Simulation summary

LaFe2P4 (space group I4/mmm); PBEsol, harmonic; ω_upper/ω_lower for the first phonon band gap (PBEsol, 1 if none) 1.03; PBEsol zero-point energy 50.6 meV per atom; phonon entropy at 298 K calculated with the PBEsol functional 172.2 J/(mol K); constant-volume heat capacity at 298 K (PBEsol, harmonic approximation) 147.7 J/(mol K)
NaRuAs (space group No. 129); PBEsol, harmonic; ω_upper/ω_lower for the first phonon band gap (PBEsol, 1 if none) 1.11; PBEsol zero-point energy 33.3 meV per atom; phonon entropy at 298 K calculated with the PBEsol functional 94.2 J/(mol K)
barium platinate (BaPtO3) (space group No. 186); PBEsol, harmonic; ω_upper/ω_lower for the first phonon band gap (PBEsol, 1 if none) 1.13; PBEsol zero-point energy 58.7 meV per atom; phonon entropy at 298 K calculated with the PBEsol functional 122.5 J/(mol K)